Simulation summary

r2SCAN+U run on Co1 O4 Pu1 [#65] finished: convex hull distance ΔE_hull = 163 meV atom⁻¹, density = 8.35 g cm⁻³
r2SCAN+rVV10 run on Na4 P2 Se6 [#64] finished: convex hull distance ΔE_hull = 0.0 meV atom⁻¹, atomization energy per atom = 3.16 eV atom⁻¹, density = 3.40 g cm⁻³
r2SCAN+rVV10 run on Cl6 Cu2 Pt1 [#148] finished: convex hull distance ΔE_hull = 29 meV atom⁻¹, atomization energy per atom = 3.19 eV atom⁻¹, density = 4.72 g cm⁻³, spin-orbit-corrected formation energy per atom = -0.717 eV atom⁻¹
r2SCAN+rVV10 run on Cl6 Cs3 I1 [#55] finished: convex hull distance ΔE_hull = 35 meV atom⁻¹, atomization energy per atom = 2.73 eV atom⁻¹, density = 3.46 g cm⁻³, spin-orbit-corrected formation energy per atom = -1.563 eV atom⁻¹
r²SCAN run on Bi6CdNb3O18 [P1] finished: convex hull distance ΔE_hull = 24 meV atom⁻¹, atomization energy per atom = 4.94 eV atom⁻¹, density = 7.97 g cm⁻³, spin-orbit-corrected formation energy per atom = -1.799 eV atom⁻¹
r2SCAN+rVV10 run on C9H10O4 [P1] finished: convex hull distance ΔE_hull = 188 meV atom⁻¹, atomization energy per atom = 4.92 eV atom⁻¹, density = 1.54 g cm⁻³
r²SCAN run on K5GaSn2 [P21/m] finished: convex hull distance ΔE_hull = 0.0 meV atom⁻¹, atomization energy per atom = 1.97 eV atom⁻¹, density = 2.46 g cm⁻³, spin-orbit-corrected formation energy per atom = -0.265 eV atom⁻¹
r2SCAN+U run on CsMo2O3(PO4)2 [P21/c] finished: convex hull distance ΔE_hull = 0.0 meV atom⁻¹, density = 3.73 g cm⁻³
r²SCAN run on Ac1 Ag1 F4 [#123] finished: convex hull distance ΔE_hull = 84 meV atom⁻¹, atomization energy per atom = 5.01 eV atom⁻¹, density = 6.71 g cm⁻³, spin-orbit-corrected formation energy per atom = -3.348 eV atom⁻¹
r2SCAN+rVV10 run on Hf2 Se6 Ti1 [#12] finished: convex hull distance ΔE_hull = 21 meV atom⁻¹, atomization energy per atom = 5.28 eV atom⁻¹, density = 6.52 g cm⁻³, spin-orbit-corrected formation energy per atom = -1.443 eV atom⁻¹
r2SCAN+rVV10 run on C38H34N6O2 [#2] finished: convex hull distance ΔE_hull = 233 meV atom⁻¹, atomization energy per atom = 5.09 eV atom⁻¹, density = 1.31 g cm⁻³
r2SCAN+rVV10 run on C17H11ClO2 [#4] finished: convex hull distance ΔE_hull = 255 meV atom⁻¹, atomization energy per atom = 5.35 eV atom⁻¹, density = 1.47 g cm⁻³
r²SCAN run on In3Ga2F9 [R-3c] finished: convex hull distance ΔE_hull = 67 meV atom⁻¹, atomization energy per atom = 3.88 eV atom⁻¹, density = 4.72 g cm⁻³
r2SCAN+rVV10 run on AgInSe2 [Pna21] finished: convex hull distance ΔE_hull = 0.0 meV atom⁻¹, atomization energy per atom = 3.30 eV atom⁻¹, density = 5.72 g cm⁻³ [observed: AgInSe2 (I-42d): cohesive energy 3.122 eV per atom (mass spectrometry); AgInSe2 (chalcopyrite, I-42d): density 5.81 g/cm³ (X-ray)]
r2SCAN+U+rVV10 run on C6H8FeKN3O10 [#13] finished: convex hull distance ΔE_hull = 115 meV atom⁻¹, density = 2.12 g cm⁻³
r2SCAN+U run on Cr1 Mo1 O3 [#148] finished: convex hull distance ΔE_hull = 2 meV atom⁻¹, density = 6.02 g cm⁻³